Computed values

We ran r2SCAN+U on FeSn$_{2}$V$_{3}$(PO$_{4}$)$_{6}$ (P1, #1) and found that its avg. Bader vol. (Fe) is 7.9 Å3, its avg. Bader vol. (Sn) is 23.6 Å3, its avg. Bader vol. (V) is 7.2 Å3, its avg. Bader vol. (P) is 2.8 Å3 and its avg. Bader vol. (O) is 15.4 Å3. We ran r2SCAN on Ba2CaO6Pa (P2_1/c, #14) and found that its saturation magnetisation μ_0M_s is 0.069 T and its spin polarisation at the Fermi level is -99 %. When Sr$_{2}$CuO$_{2}$Br$_{2}$ (I4/mmm, #139) is calculated with HSE06+D3, the spin moment per Cu atom is 0.67 μB. When Cs2PbAs2S6 (P-3m1) is calculated with r2SCAN+rVV10, the CIELAB lightness L* is 50, the a* value is 6, the color parameter b* is 1 and the C* (CIELAB color) is 6.